Calculated properties

Calculations on Sc2Fe2CoAl (#12) with PET-OMat-S (machine-learned potential) yield a unit cell volume of 177.6 Å³ and a number of formula units Z of 2.
Calculations on K3Na6SbAs2O12 (#23) with DFT-PBEsol yield a cell volume (48 atoms) of 746.2 Å³ and a volume per atom of 15.55 Å³.
Calculations on spinel V2AlO4 (#227) with DFT (LDA) yield a unit cell volume of 519.7 Å³ and a number of formula units Z of 8.
Calculations on BaCN2 (#205) with r2SCAN+rVV10 yield a volume of the conventional unit cell (16 atoms) of 296.6 Å³ and a volume per atom of 18.54 Å³.
Calculations on Mg2NiBr6 (#12) with rVV10 yield a cell volume (18 atoms) of 466.4 Å³.
Calculations on BaSrLa2Se6 (#8) with DFT-PBEsol yield a unit cell volume of 701.2 Å³ and a number of atoms in the cell of 20.
Calculations on K2SrTh2Mo6O24 (#2) with DFT (r2SCAN) yield a volume of the unit cell (Z = 2) of 999.6 Å³.
With DFT-PBEsol, we obtain for CaO a unit cell volume (8 atoms) of 108.9 Å³.
Calculations on MgNbCo2 (#123) with PET-OMat-S (machine-learned potential) yield a unit cell volume of 57.98 Å³ and a number of atoms in the cell of 4.
With MACE-MPA-0 (machine-learned potential), we obtain for KHSe (#160) a unit cell volume (hexagonal axes) of 232.0 Å³ and a number of formula units Z of 3.
Calculations on Zr8Co2FeNi (#89) with DFT (r2SCAN) yield a unit cell volume of 221.6 Å³ and a number of formula units Z of 1.
Calculations on ZnGa5HfN7 (#8) with DFT (r2SCAN) yield a unit cell volume of 335.2 Å³ and a number of formula units Z of 2.
With DFT-PBEsol, we obtain for L21 TiPd2In a volume of the conventional unit cell of 257.4 Å³ and a number of formula units Z of 4.
Calculations on NiSO4 (Cmcm) with hybrid DFT (HSE06) yield a unit cell volume (24 atoms) of 260.2 Å³.
With PET-OMat-S (machine-learned potential), we obtain for Hf2Ni3Si4 (#164) a unit cell volume (Z = 1) of 138.3 Å³.
With DFT-PBEsol, we obtain for PbTiO2S (#25) a volume of the conventional unit cell (Z = 1) of 79.56 Å³.
Calculations on NbAu2 (I4/mmm) with DFT (r2SCAN) yield a conventional cell volume of 104.8 Å³, a number of formula units Z of 2 and a volume per atom of 17.46 Å³.
Calculations on Nd2B3C2 (#65) with DFT (r2SCAN) yield a cell volume V (14 atoms) of 187.2 Å³.
Calculations on MgInAsTe (#29) with r2SCAN+rVV10 yield a cell volume V of 489.0 Å³ and a number of formula units Z of 4.
With DFT (r2SCAN), we obtain for Y2Ag2Si3 (#63) a conventional cell volume (28 atoms) of 536.8 Å³.
With DFT-PBEsol, we obtain for Hg4S2SeTe (#160) a volume of the unit cell (hexagonal axes) of 688.6 Å³, a number of formula units Z of 3 and a volume per atom of 28.69 Å³.
Calculations on MgSe (#36) with PET-OMAD-S (machine-learned potential) yield a cell volume of 209.2 Å³ and a number of atoms in the cell of 8.
With r2SCAN+SOC, we obtain for Y2Cu3Si (#166) a unit cell volume (hexagonal axes) of 300.8 Å³, a number of atoms in the cell of 18 and a volume per atom of 16.71 Å³.
Calculations on galenobismutite (PbBi2S4) with revPBE+D3 yield a cell volume (28 atoms) of 675.4 Å³.